Calculated properties

Boltzmann equation in r2SCAN predicts that MgAg$_{2}$SiSe$_{4}$ (I$\bar{4}$) (temperature: 300) has a BTE-calculated mean phonon thermal conductivity κ$_{ph}$ at room temperature using the r²SCAN functional of 0.51 W/(m·K), a smallest principal value of the lattice thermal conductivity tensor at room temperature from the Boltzmann transport equation with r²SCAN of 0.46 W/(m·K), an anisotropy factor κ$_{lat}$(max)/κ$_{lat}$(min) at room temperature from the BTE with the r2SCAN meta-GGA of 1.17, a r2SCAN BTE mode-averaged phonon linewidth normalized by frequency at room temperature of 5.48 % and an off-diagonal fraction κ$_{OD}$/κ$_{L}$ at room temperature (BTE, r2SCAN) of 27.25 %.

Boltzmann equation in r2SCAN+rVV10 predicts that alpha-MgCl2 (R-3m) (temperature: 300) has a BTE-calculated mean phonon thermal conductivity κ$_{ph}$ at room temperature using the r²SCAN functional of 7.52 W/(m·K), a smallest principal value of the lattice thermal conductivity tensor at room temperature from the Boltzmann transport equation with r²SCAN of 1.41 W/(m·K), a lattice thermal conductivity anisotropy κ$_{max}$/κ$_{min}$ at room temperature (dispersion-corrected r2SCAN) of 7.5, a mean relative phonon linewidth at room temperature (dispersion-corrected r2SCAN) of 2.1 % and an off-diagonal fraction κ$_{OD}$/κ$_{L}$ at room temperature (BTE, r2SCAN) of 1.00 %.

Boltzmann equation in r2SCAN+rVV10 gives InZnNS (R3m) (temperature: 300, grain: 20) a BTE-calculated mean phonon thermal conductivity κ$_{ph}$ at room temperature using the r²SCAN functional of 28.65 W/(m·K), a smallest principal value of the lattice thermal conductivity tensor at room temperature from the Boltzmann transport equation with r²SCAN of 17.53 W/(m·K), an anisotropy factor κ$_{lat}$(max)/κ$_{lat}$(min) at room temperature from the BTE with the r2SCAN meta-GGA of 1.95, a r2SCAN BTE mode-averaged phonon linewidth normalized by frequency at room temperature of 0.71 %, an off-diagonal fraction κ$_{OD}$/κ$_{L}$ at room temperature (BTE, r2SCAN) of 0.48 % and a direction-averaged lattice thermal conductivity κ$_{L}$ for 20 nm grains at room temperature from dispersion-corrected r2SCAN of 5.28 W/(m·K).

Boltzmann equation in r2SCAN+rVV10 predicts that LuSi3O (P-3m1) (temperature: 300) has a BTE-calculated mean phonon thermal conductivity κ$_{ph}$ at room temperature using the r²SCAN functional of 15.87 W/(m·K), a lattice thermal conductivity along the least conductive direction at room temperature (dispersion-corrected r2SCAN) of 4.51 W/(m·K), a lattice thermal conductivity anisotropy κ$_{max}$/κ$_{min}$ at room temperature (dispersion-corrected r2SCAN) of 4.8, a mean relative phonon linewidth at room temperature (dispersion-corrected r2SCAN) of 0.9 % and an off-diagonal fraction κ$_{OD}$/κ$_{L}$ at room temperature (BTE, r2SCAN) of 1.74 %.

Boltzmann equation in r2SCAN gives GaZnHgCuTe$_{4}$ (I$\bar{4}$) (temperature: 300) a BTE-calculated mean phonon thermal conductivity κ$_{ph}$ at room temperature using the r²SCAN functional of 2.48 W/(m·K), a smallest principal value of the lattice thermal conductivity tensor at room temperature from the Boltzmann transport equation with r²SCAN of 2.19 W/(m·K), an anisotropy factor κ$_{lat}$(max)/κ$_{lat}$(min) at room temperature from the BTE with the r2SCAN meta-GGA of 1.20, a r2SCAN BTE mode-averaged phonon linewidth normalized by frequency at room temperature of 2.13 % and an off-diagonal fraction κ$_{OD}$/κ$_{L}$ at room temperature (BTE, r2SCAN) of 3.10 %.

Boltzmann equation in r2SCAN gives chalcopyrite CuBSe2 (I-42d) (temperature: 300) a BTE-calculated mean phonon thermal conductivity κ$_{ph}$ at room temperature using the r²SCAN functional of 7.24 W/(m·K), a smallest principal value of the lattice thermal conductivity tensor at room temperature from the Boltzmann transport equation with r²SCAN of 6.90 W/(m·K), an anisotropy factor κ$_{lat}$(max)/κ$_{lat}$(min) at room temperature from the BTE with the r2SCAN meta-GGA of 1.15, a r2SCAN BTE mode-averaged phonon linewidth normalized by frequency at room temperature of 1.38 % and an off-diagonal fraction κ$_{OD}$/κ$_{L}$ at room temperature (BTE, r2SCAN) of 2.65 %.

Boltzmann equation in r2SCAN gives MgAs$_{2}$O$_{6}$ (P$\bar{3}$1m) (temperature: 300) a BTE-calculated mean phonon thermal conductivity κ$_{ph}$ at room temperature using the r²SCAN functional of 19.66 W/(m·K), a smallest principal value of the lattice thermal conductivity tensor at room temperature from the Boltzmann transport equation with r²SCAN of 9.36 W/(m·K), an anisotropy factor κ$_{lat}$(max)/κ$_{lat}$(min) at room temperature from the BTE with the r2SCAN meta-GGA of 2.65, a r2SCAN BTE mode-averaged phonon linewidth normalized by frequency at room temperature of 0.89 % and an off-diagonal fraction κ$_{OD}$/κ$_{L}$ at room temperature (BTE, r2SCAN) of 1.45 %.

Boltzmann equation in r2SCAN predicts that alpha-NaAlO2 (R-3m) (temperature: 300, grain: 20) has a BTE-calculated mean phonon thermal conductivity κ$_{ph}$ at room temperature using the r²SCAN functional of 23.00 W/(m·K), a smallest principal value of the lattice thermal conductivity tensor at room temperature from the Boltzmann transport equation with r²SCAN of 13.28 W/(m·K), an anisotropy factor κ$_{lat}$(max)/κ$_{lat}$(min) at room temperature from the BTE with the r2SCAN meta-GGA of 2.10, a r2SCAN BTE mode-averaged phonon linewidth normalized by frequency at room temperature of 1.06 %, an off-diagonal fraction κ$_{OD}$/κ$_{L}$ at room temperature (BTE, r2SCAN) of 1.03 % and an average lattice thermal conductivity at room temperature for a grain size of 20 nm (r2SCAN) of 11.7 W/(m·K).

Boltzmann equation in r2SCAN+rVV10 gives Se$_{3}$S (P3$_{1}$21) (temperature: 300) a BTE-calculated mean phonon thermal conductivity κ$_{ph}$ at room temperature using the r²SCAN functional of 1.49 W/(m·K), a smallest principal value of the lattice thermal conductivity tensor at room temperature from the Boltzmann transport equation with r²SCAN of 0.70 W/(m·K), an anisotropy factor κ$_{lat}$(max)/κ$_{lat}$(min) at room temperature from the BTE with the r2SCAN meta-GGA of 4.38, a r2SCAN BTE mode-averaged phonon linewidth normalized by frequency at room temperature of 3.10 % and an off-diagonal fraction κ$_{OD}$/κ$_{L}$ at room temperature (BTE, r2SCAN) of 14.00 %.

Boltzmann equation in r2SCAN predicts that Si13As9 (P2/m) (temperature: 300) has a BTE-calculated mean phonon thermal conductivity κ$_{ph}$ at room temperature using the r²SCAN functional of 23.99 W/(m·K), a lattice thermal conductivity along the least conductive direction at room temperature (r2SCAN) of 2.45 W/(m·K), a κ$_{L}$,max/κ$_{L}$,min (r2SCAN, 300 K) of 20.4, an average frequency-normalised phonon broadening at room temperature at the r2SCAN level of 0.3 % and an off-diagonal fraction κ$_{OD}$/κ$_{L}$ at room temperature (BTE, r2SCAN) of 1.00 %.